Calculations on CrMo2Te4Se2 (space group No. 160) with r2SCAN+rVV10 yield an average volume per atom of 23.6 Å³ per atom. With r2SCAN meta-GGA, we obtain for CeNi9Ge4 (space group No. 140) an average volume per atom of 13.0 Å³ per atom. With HSE06 hybrid DFT, we obtain for YPb2TaO6 (space group No. 87) (at a pressure of 6 GPa) an average volume per atom of 13.8 Å³ per atom. Calculations on BaCuSnGe2 (space group No. 107) with r2SCAN meta-GGA yield an average volume per atom of 23.2 Å³ per atom. With r2SCAN meta-GGA, we obtain for SmAlGe (space group No. 109) an average volume per atom of 21.6 Å³ per atom. With r2SCAN+rVV10, we obtain for ReVS3Se (space group No. 156) an average volume per atom of 17.6 Å³ per atom. Calculations on ZrTi5N6 (space group No. 12) with r2SCAN meta-GGA yield an average volume per atom of 9.9 Å³ per atom. Calculations on ZnNiBr4 (space group Cmcm) with r2SCAN+rVV10 yield an average volume per atom of 24.4 Å³ per atom. Calculations on Sr3W2O9 (space group No. 15) with HSE06 hybrid DFT yield an average volume per atom of 13.0 Å³ per atom. With BEEF-vdW, we obtain for PbSn2Se2Te (space group No. 156) an average volume per atom of 31.2 Å³ per atom. With vdW-DF3-opt2, we obtain for zinc-blende beryllium monosulfide (biaxially strained by -1% in the (001) plane) an average volume per atom of 14.1 Å³ per atom. Calculations on YFI2 (space group P63/mmc) (+3% biaxial strain in the (11-20) plane) with vdW-DF yield an average volume per atom of 31.3 Å³ per atom. Calculations on silicon monoselenide (space group No. 160) with r2SCAN+D4 yield an average volume per atom of 21.2 Å³ per atom. Calculations on ZrRhPdAu (space group No. 47) with SOGGA yield an average volume per atom of 15.8 Å³ per atom. Calculations on ZrNbSn (space group I4/mmm) (+1% biaxial strain in the (110) plane) with r2SCAN meta-GGA yield an average volume per atom of 21.6 Å³ per atom. With DFT (PBEsol), we obtain for AgAlSiSe4 (space group I-4) (-1% uniaxial strain along [001]) an average volume per atom of 23.7 Å³ per atom. With r2SCAN meta-GGA, we obtain for Cd4Te2SeS (space group No. 82) an average volume per atom of 30.9 Å³ per atom. Calculations on Sr8MgAu2 (space group C2/m) with r2SCAN meta-GGA yield an average volume per atom of 41.3 Å³ per atom. With HSE06 hybrid DFT, we obtain for KIrSe2 (space group No. 166) an average volume per atom of 22.9 Å³ per atom. With r2SCAN+SOC, we obtain for NbW3 (space group Immm) an average volume per atom of 16.3 Å³ per atom. Calculations on CdZnSeTe (space group R3m) with PET-OMAD-S (machine-learned potential) yield an average volume per atom of 28.0 Å³ per atom. With DFT-LDA, we obtain for Ni5GeBi (space group No. 139) an average volume per atom of 12.4 Å³ per atom. Calculations on Ca5Tl4Sn (space group P4/mmm) with MACE-MPA-0 (machine-learned potential) yield an average volume per atom of 29.4 Å³ per atom. With r2SCAN meta-GGA, we obtain for KTlSe3 (space group Cmc21) an average volume per atom of 30.3 Å³ per atom.